formula & symmetry & theory & result \\
\hline
UBr4F & I4/m & r2SCAN+rVV10 & unit cell volume 382.9 Å³; number of formula units Z 2; volume per atom 31.91 Å³ \\
Ta3Ni3OsB & Cmcm & GGA-PBE & volume of the unit cell (32 atoms) 422.1 Å³ \\